compound & functional & remark & specific electrical resistance at room temperature (Kubo-Greenwood) [μΩ cm] \\
\hline
amorphous Mo59Ta29Ni12 & r2SCAN & a learned potential made the glass; some cells are partly ordered & 119 \\
amorphous W68Ti17Al15 & r2SCAN & a learned potential made the glass; some cells are partly ordered & 162 \\
amorphous W53Ta5B37N5 & r2SCAN & a learned potential made the glass & 176 \\
amorphous W77Zr13B10 & r2SCAN & a learned potential made the glass & 156 \\